Simulation summary

| compound | symmetry | system | functional | result |
|---|---|---|---|---|
| β-gallium(III) oxide | - | pair made of substitutional In on the Ga site and a Ga self-interstitial (In_Ga–Ga_i) | DFT-HSE06 | binding energy (positive if they attract) (In_Ga(0) + Ga_i(+3) → In_Ga–Ga_i(+3)) 0.17 eV; binding energy (positive if they attract) (In_Ga(0) + Ga_i(+1) → In_Ga–Ga_i(+1)) 0.23 eV |
| diamond cubic Si | Fd-3m | C on Si's site next to S on Si's site | DFT-HSE06 | binding energy (positive if they attract) (C_Si(0) + S_Si(+1) → C_Si–S_Si(+1)) 0.65 eV; binding energy (positive if they attract) (C_Si(0) + S_Si(0) → C_Si–S_Si(0)) 1.14 eV |